r²SCAN predicts that the (110) facet of YV2Al20 (Fd-3m) (top layer half a plane of VAl, then 2 Al) has a tensile surface stress averaged over directions of 2.5 N/m.
r²SCAN gives the (0001) facet of Rh2Al5 (P6_3/mmc) (top layer half a plane of Al, then 3 Al) a tensile surface stress averaged over directions of 0.1 N/m.
r²SCAN predicts that the (0001) surface of CaAuP (P63/mmc) (ending in half a plane of Ca over AuP) has a tensile surface stress averaged over directions of 0.0 N/m.
r²SCAN gives the (0001) facet of WB4 (P6_3/mmc) (top layer B, then B and W) a tensile surface stress averaged over directions of 2.4 N/m.
r²SCAN predicts that the (010) facet of Ca3PtSi3 (C2/m) (top layer Ca3PtSi3, then Ca3PtSi3) has a tensile surface stress averaged over directions of 0.9 N/m.
r²SCAN+rVV10 gives the (101) facet of NpCl4 (I4_1/amd) (top layer Cl, then Cl and 2 Cl) a tensile surface stress averaged over directions of 0.4 N/m.
r²SCAN+rVV10 predicts that the (010) facet of AgCdInS3 (Cm) (top layer AgCdInS3, then AgCdInS3) has a tensile surface stress averaged over directions of 0.4 N/m.
r²SCAN gives the (100) surface of Mn3Sn2 (Pnma) (ending in 2 Mn over MnSn) a tensile surface stress averaged over directions of 0.1 N/m.